Simulation summary

When rhombohedral bismuth triselenide (+1% uniaxial strain along [11-20]) is calculated with GFN1-xTB (tight binding), the elastic strain energy is 0.403 meV per atom and the σ_uniaxial (tensile > 0) is 0.502 GPa.
When ReCaF6 (R-3) (-0.8% uniaxial strain along [0001]) is calculated with SevenNet-0 (machine-learned potential) (remark: doubtful), the elastic strain energy is 0.073 meV per atom and the σ_uniaxial (tensile > 0) is -0.145 GPa.
We ran r2SCAN meta-GGA on cubic indium germanate (+1.5% biaxial strain in the (111) plane, other dimensions held) and found that its elastic strain energy is 6.261 meV per atom and its average of the two in-plane principal stresses (tension taken as positive) is 6.797 GPa.
We ran DFT (PBEsol) on ceria (CeO2) (Fm-3m) (+2% biaxial strain in the (001) plane) and found that its elastic strain energy is 11.97 meV per atom and its average of the two in-plane principal stresses (tension taken as positive) is 7.563 GPa.
When carbon tetraiodide (I-42m) (+1.6% uniaxial strain along [110], other dimensions held) is calculated with r2SCAN+D3(BJ), the elastic strain energy is 0.369 meV per atom and the σ_uniaxial (tensile > 0) is 0.217 GPa.
When Sn2GePb5 (Pm) (+1.5% biaxial strain in the (001) plane) is calculated with PET-OMat-S (machine-learned potential), the elastic strain energy is 2.955 meV per atom and the average of the two in-plane principal stresses (tension taken as positive) is 0.810 GPa.
We ran r2SCAN meta-GGA on SnPt2U (P6_3/mmc) (+2.4% biaxial strain in the (0001) plane, other dimensions held) (remark: doubtful) and found that its elastic strain energy is 20.61 meV per atom and its average of the two in-plane principal stresses (tension taken as positive) is 5.929 GPa.
We ran PET-OMAD-S (machine-learned potential) on CdMgSeS (Pmm2) (-1.5% biaxial strain in the (001) plane) and found that its elastic strain energy is 3.849 meV per atom and its average of the two in-plane principal stresses (tension taken as positive) is -2.105 GPa.
When alpha-silver aluminum oxide (+0.5% biaxial strain in the (0001) plane) is calculated with DFT-LDA, the elastic strain energy is 0.477 meV per atom and the average of the two in-plane principal stresses (tension taken as positive) is 1.936 GPa.
When chalcopyrite AgAlSe2 (I-42d) (-2% uniaxial strain along [100]) is calculated with r2SCAN+D4, the elastic strain energy is 1.056 meV per atom and the σ_uniaxial (tensile > 0) is -0.680 GPa.
When AlCu4Ni2 (R3m) (-2.4% biaxial strain in the (0001) plane) is calculated with EAM (force field), the elastic strain energy is 11.02 meV per atom and the average of the two in-plane principal stresses (tension taken as positive) is -6.709 GPa.
When CuPt-ordered In0.5Al0.5P (+2% uniaxial strain along [0001]) is calculated with DFT (PBEsol), the elastic strain energy is 3.458 meV per atom and the σ_uniaxial (tensile > 0) is 2.498 GPa.
We ran r2SCAN meta-GGA on hexagonal cadmium telluride (+3% biaxial strain in the (11-20) plane) and found that its elastic strain energy is 12.34 meV per atom and its average of the two in-plane principal stresses (tension taken as positive) is 1.874 GPa.
We ran DFT-LDA on Sb2Se2Te (R-3m) (-3% uniaxial strain along [0001], other dimensions held) and found that its elastic strain energy is 5.637 meV per atom and its σ_uniaxial (tensile > 0) is -2.291 GPa.
When TaPt8 (I4/mmm) (+1.6% uniaxial strain along [100], other dimensions held) is calculated with EAM (force field), the elastic strain energy is 3.660 meV per atom and the σ_uniaxial (tensile > 0) is 4.526 GPa.
When ZrHgCu2Se2Te2 (Fmm2) (+1% biaxial strain in the (100) plane) is calculated with r2SCAN+D3(BJ), the elastic strain energy is 1.358 meV per atom and the average of the two in-plane principal stresses (tension taken as positive) is 0.815 GPa.
When In2Ag3Cu3 (R-3m) (-3% biaxial strain in the (10-10) plane) is calculated with PET-OMat-S (machine-learned potential), the elastic strain energy is 11.33 meV per atom and the average of the two in-plane principal stresses (tension taken as positive) is -3.849 GPa.
We ran PET-OMat-S+D3(BJ) (machine-learned potential) on TiZrHfS6 (P3m1) (+0.75% uniaxial strain along [11-20]) and found that its elastic strain energy is 0.416 meV per atom and its σ_uniaxial (tensile > 0) is 0.935 GPa.
When Al2In3P2Sb3 (R3m) (+2.4% uniaxial strain along [1-100], other dimensions held) is calculated with r2SCAN meta-GGA, the elastic strain energy is 5.057 meV per atom and the σ_uniaxial (tensile > 0) is 2.301 GPa.
We ran rMS-RPBEl on Ag3RbTe2 (P-3m1) (+1.6% biaxial strain in the (0001) plane) and found that its elastic strain energy is 0.832 meV per atom and its average of the two in-plane principal stresses (tension taken as positive) is 0.223 GPa.
We ran PET-OMAD-S (machine-learned potential) on MgSnPb3Te5 (R3m) (-1% uniaxial strain along [11-20]) and found that its elastic strain energy is 0.353 meV per atom and its σ_uniaxial (tensile > 0) is -0.365 GPa.
We ran MACE-MPA-0 (machine-learned potential) on ordered Si0.5Ge0.5 (R-3m) (-1.5% biaxial strain in the (0001) plane) and found that its elastic strain energy is 5.716 meV per atom and its average of the two in-plane principal stresses (tension taken as positive) is -2.890 GPa.
We ran rigid-ion Morse (force field) on LiNbO3-type magnesium metatitanate (R3c) (-0.5% uniaxial strain along [0001]) and found that its elastic strain energy is 0.209 meV per atom and its σ_uniaxial (tensile > 0) is -1.354 GPa.
When Bi2Ca2Sr2S (I4/mmm) (-4.5% uniaxial strain along [001]) is calculated with AM05, the elastic strain energy is 18.97 meV per atom and the σ_uniaxial (tensile > 0) is -4.247 GPa.
We ran DFT (PBEsol) on CdAgLaSb2 (P3m1) (+3% shear strain between [11-20] and [1-100]) and found that its elastic strain energy is 2.376 meV per atom and its σ_shear is 0.922 GPa.
When Ag4Cl3Br (I-42m) (-0.75% uniaxial strain along [001]) is calculated with DFT (PBEsol), the elastic strain energy is 0.018 meV per atom and the σ_uniaxial (tensile > 0) is -0.028 GPa.
We ran PET-OMat-S (machine-learned potential) on Ni4Pt3Co2Mn3 (P2/m) (+2.25% shear strain between [100] and [010]) and found that its elastic strain energy is 2.073 meV per atom and its σ_shear is 2.308 GPa.
When ScInN2 (C2/m) (-1.2% uniaxial strain along [001]) is calculated with PET-OMat-S (machine-learned potential), the elastic strain energy is 1.410 meV per atom and the σ_uniaxial (tensile > 0) is -3.079 GPa.
We ran EAM (force field) on CoFe2 (P-3m1) (+3% biaxial strain in the (0001) plane) and found that its elastic strain energy is 23.63 meV per atom and its average of the two in-plane principal stresses (tension taken as positive) is 10.41 GPa.
We ran r2SCAN+D3(BJ)-ATM+SOC on PtSSe (C2/m) (-1.2% biaxial strain in the (100) plane) and found that its elastic strain energy is 3.875 meV per atom and its average of the two in-plane principal stresses (tension taken as positive) is -2.418 GPa.
When Zn5HgS5Se (P3m1) (-2.4% uniaxial strain along [0001]) is calculated with DFT-LDA, the elastic strain energy is 4.564 meV per atom and the σ_uniaxial (tensile > 0) is -2.925 GPa.
We ran DFT-LDA on zinc blende aluminum antimonide (+2.4% biaxial strain in the (110) plane, other dimensions held) and found that its elastic strain energy is 13.10 meV per atom and its average of the two in-plane principal stresses (tension taken as positive) is 2.953 GPa.